compound; symmetry; system; method; result
strontium palladium arsenide SrPd4As2; Cmmm; spin-orbit: if heavy; r²SCAN; line resistivity at 8 nm linewidth and 300 K (square cross-section, r2SCAN with any spin-orbit coupling correction) 58.4 μΩ cm
Zr4BeB7; P6/mmm; -; r²SCAN; "line resistivity at 8 nm linewidth and 300 K (square cross-section, r2SCAN with any spin-orbit coupling correction) 24.3 μΩ cm; electron transport relaxation time τ_tr at 300 K (Drude model, r2SCAN, incl. any SOC correction) 27.3 fs; ρ_ph(77 K) from Ziman's formula (r2SCAN, with any SOC correction) 0.39 μΩ cm; plasma frequency ω_p (r²SCAN, with any spin-orbit correction) 4.82 eV; phonon-limited (1/ρ)(dρ/dT) at T = 300 K 0.508 % per K; ρ_max/ρ_min over directions (r2SCAN, SOC-corrected where applicable) 1.19"
ZrNb2C2; Immm; -; r²SCAN; "line resistivity at 8 nm linewidth and 300 K (square cross-section, r2SCAN with any spin-orbit coupling correction) 21.2 μΩ cm; electron transport relaxation time τ_tr at 300 K (Drude model, r2SCAN, incl. any SOC correction) 16.5 fs; phonon-limited electrical resistivity at 77 K from the Ziman formula 1.69 μΩ cm; plasma frequency ω_p (r²SCAN, with any spin-orbit correction) 4.10 eV; temperature coefficient of the phonon-limited resistivity at 300 K (r2SCAN, with any spin-orbit correction) 0.443 % per K; ρ_max/ρ_min over directions (r2SCAN, SOC-corrected where applicable) 3.60"
calcium nickel aluminum germanide CaNiAl4Ge2; R-3m; spin-orbit: if heavy; r²SCAN; line resistivity at 8 nm linewidth and 300 K (square cross-section, r2SCAN with any spin-orbit coupling correction) 36.2 μΩ cm
La-Y-Al compound LaYAl4; F-43m; -; r²SCAN; "line resistivity at 8 nm linewidth and 300 K (square cross-section, r2SCAN with any spin-orbit coupling correction) 93.6 μΩ cm; electron transport relaxation time τ_tr at 300 K (Drude model, r2SCAN, incl. any SOC correction) 5.6 fs; ρ_ph(77 K) from Ziman's formula (r2SCAN, with any SOC correction) 9.69 μΩ cm; plasma frequency ω_p (r²SCAN, with any spin-orbit correction) 3.57 eV; temperature coefficient of the phonon-limited resistivity at 300 K (r2SCAN, with any spin-orbit correction) 0.371 % per K; electrical resistivity anisotropy ratio (max/min) 1.00"
Li-Zr-Rh compound LiZr2Rh3; P-3m1; -; r²SCAN; "line resistivity at 8 nm linewidth and 300 K (square cross-section, r2SCAN with any spin-orbit coupling correction) 31.6 μΩ cm; electron transport relaxation time τ_tr at 300 K (Drude model, r2SCAN, incl. any SOC correction) 26.1 fs; phonon-limited electrical resistivity at 77 K from the Ziman formula 1.79 μΩ cm; plasma frequency ω_p (r²SCAN, with any spin-orbit correction) 4.24 eV; temperature coefficient of the phonon-limited resistivity at 300 K (r2SCAN, with any spin-orbit correction) 0.358 % per K; ρ_max/ρ_min over directions (r2SCAN, SOC-corrected where applicable) 1.03"
ZrMoGe; Pnma; -; r²SCAN; "line resistivity at 8 nm linewidth and 300 K (square cross-section, r2SCAN with any spin-orbit coupling correction) 55.0 μΩ cm; Drude transport lifetime τ_tr at T = 300 K 13.8 fs; ρ_ph(77 K) from Ziman's formula (r2SCAN, with any SOC correction) 5.10 μΩ cm; ħω_p (r²SCAN) 2.99 eV; temperature coefficient of the phonon-limited resistivity at 300 K (r2SCAN, with any spin-orbit correction) 0.372 % per K; ρ_max/ρ_min over directions (r2SCAN, SOC-corrected where applicable) 1.68"